Computed values

BeO, F migration by the interstitial mechanism, wurtzite, charge +1 by r2SCAN (remark: At the highest saddle the closed shell isn't the lowest electronic state; this method missed its lab check) => 3D migration barrier 2.26 eV
zinc-blende AlAs, vacancy-assisted diffusion of substitutional Zn on Al sites, q = -4 by RPA+ on r²SCAN's orbitals (remark: The guest and the vacancy have formal charges of one sign, so they may repel, and be kept together only by the definition; this method missed its lab check) => 3D migration barrier 1.79 eV
hexagonal BN, Cᵢ diffusion, q = 0, unpaired electrons: 2 by RPA+ on r²SCAN's orbitals (remark: this method missed its lab check) => hopping barrier within the (0 0 1) plane 0.55 eV
zinc-blende InP, Ruᵢ diffusion, q = 0, unpaired electrons: 2 by RPA+ on HSE06's orbitals => 3D migration barrier 0.51 eV
In₇GaO₁₂ (space group C2/c, #15), O vacancy migration, ion charge: -2, path: the easiest by r²SCAN on a learned potential's paths => activation barrier for hopping 0.99 eV
rutile GeO₂, Ge vacancy migration, q = -4 by HSE06 (remark: not checked against measurements) => single-hop diffusion barrier at the second-shortest hop distance of 3.43 Å 3.04 eV
zircon-type ZrSiO₄, Liᵢ diffusion, q = +1 by r2SCAN => migration barrier E_m in the [0 0 1] direction 0.07 eV, upper bound on the 3D migration barrier 1.57 eV
stannite Cu2CdSiTe4 (space group I-42m), Cu migration by the interstitial mechanism, charge: 1, path: the easiest by HSE06 on a learned potential's paths => activation barrier for hopping 0.18 eV